When Sr2CuIrO6 in I4/m is calculated with r²SCAN+U, the cell volume is 246.0 Å³, the number of formula units Z is 2 and the volume per atom is 12.30 Å³.
We ran vdW-DF3-opt2 on Rb5Li6B11O22 in C2 and found that its conventional cell volume is 1084 Å³ and its number of atoms in the cell is 88.
We ran vdW-DF-cx on CsCl-type HfCo and found that its volume of the conventional unit cell (2 atoms) is 30.14 Å³.
When YLuP in P4/nmm is calculated with DFT-r2SCAN, the volume of the conventional unit cell is 134.4 Å³ and the number of formula units Z is 2.
We ran MACE-MPA-0 (machine-learned potential) on CrMoCN in Cm and found that its conventional cell volume (Z = 2) is 75.08 Å³.
When cinnabar (HgS) in P3221 is calculated with DFT (LDA), the unit cell volume (Z = 3) is 130.7 Å³ and the volume per atom is 21.79 Å³.
When As2O3 in Fdd2 is calculated with r²SCAN+D4, the unit cell volume is 711.6 Å³ and the number of formula units Z is 8.
We ran PET-OMat-S (machine-learned potential) on ZnTa2O6 in C2/m and found that its unit cell volume is 228.6 Å³, its number of formula units Z is 2 and its volume per atom is 12.70 Å³.
When Zr2Si3C5 in I-4m2 is calculated with MACE-MPA-0 (machine-learned potential), the volume of the conventional unit cell (20 atoms) is 252.8 Å³.
We ran DFT-HSE06 on CdAlSbS in R3m and found that its unit cell volume (hexagonal axes) is 328.2 Å³ and its number of formula units Z is 3.
We ran DFT-PBE on Be3Ti5Ta2N9 in R3m and found that its conventional cell volume (hexagonal axes, Z = 3) is 522.1 Å³.
When MgCdZnSeS2 in C2 is calculated with DFT-PBEsol, the cell volume V (24 atoms) is 555.8 Å³.
We ran DFT-PBEsol on Zr4CN3 in P-3m1 and found that its volume of the conventional unit cell (Z = 1) is 96.26 Å³.
When SnHgZnTe3 in Cm is calculated with DFT-PBEsol, the unit cell volume is 399.6 Å³ and the number of atoms in the cell is 12.
When CaAuBi in P63mc is calculated with DFT-r2SCAN, the volume of the conventional unit cell (Z = 2) is 157.6 Å³ and the volume per atom is 26.26 Å³.
We ran rev-vdW-DF2 on ordered W0.5Mo0.5SeTe in P3m1 and found that its unit cell volume is 136.9 Å³, its number of atoms in the cell is 6 and its volume per atom is 22.82 Å³.
When La3Co3Bi in P21/m is calculated with DFT-r2SCAN, the unit cell volume (Z = 2) is 357.8 Å³.
When HfGa2-type TiAl2 is calculated with DFT-PBEsol, the conventional cell volume is 373.4 Å³ and the number of atoms in the cell is 24.
When antiperovskite Ba3SnO is calculated with PBEsol+D3, the unit-cell volume is 155.9 Å³ and the number of atoms in the cell is 5.
We ran DFT (LDA) on ordered Sn0.1Ge0.1Si0.8 in Cm and found that its volume of the conventional unit cell is 417.6 Å³, its number of atoms in the cell is 20 and its volume per atom is 20.88 Å³.
We ran r²SCAN+U+rVV10 on InVI2F in P4/mmm and found that its volume of the unit cell is 136.2 Å³, its number of atoms in the cell is 5 and its volume per atom is 27.25 Å³.
We ran WC on HgZnTe2 in P-4m2 and found that its unit cell volume is 256.9 Å³ and its number of formula units Z is 2.
When GaAlB2As4 in P1 is calculated with DFT-HSE06, the cell volume is 289.3 Å³, the number of formula units Z is 2 and the volume per atom is 18.08 Å³.
We ran rev-vdW-DF2 on Td-WTe2 and found that its unit-cell volume is 312.5 Å³ and its number of atoms in the cell is 12.